Computed values

With r2SCAN+rVV10, we obtain for monoclinic Hf2PNSe [P21/m, No. 11] a magnetic moment per formula unit of 0.00 μB.
Calculations on hexagonal MnPtP [P-62m, No. 189] with DFT (PBE) (remark: another spin order may be lower) yield a magnetic moment per formula unit of 3.15 μB.
Calculations on rhombohedral Sc6S7 [R-3, No. 148] with r2SCAN+rVV10 yield a magnetic moment per formula unit of 0.00 μB.
Calculations on orthorhombic WRh2Co [Ama2, No. 40] with r2SCAN meta-GGA (remark: another spin order may be lower) yield a magnetic moment per formula unit of 1.0 μB.